First-principles data

* Ge2Te (Cmcm): rVV10 cell volume V (12 atoms) 352.2 Å³
* hafnium platinum silicide HfPtSi (Pnma): PBE cell volume V (12 atoms) 194.8 Å³, volume per atom 16.23 Å³
* ZrS2 (Fm-3m): r2SCAN cell volume V (12 atoms) 244.9 Å³, volume per atom 20.41 Å³
* lutetium scandium tungsten nitride Lu2Sc4WN8 (Imm2): r2SCAN cell volume V 373.2 Å³, number of atoms in the cell 30
* strontium hafnium titanium oxide Sr2HfTiO6 (Fm-3m): PET-OMat-S (machine-learned potential) cell volume V (40 atoms) 527.1 Å³
* SrY4In5 (P4/mmm): r2SCAN cell volume V (Z = 1) 277.5 Å³
* AlLi2BSe4 (I-4): r²SCAN0 cell volume V (Z = 2) 323.8 Å³
* GaB4N3P2 (R3m): r2SCAN cell volume V (hexagonal axes, Z = 3) 280.1 Å³, volume per atom 9.337 Å³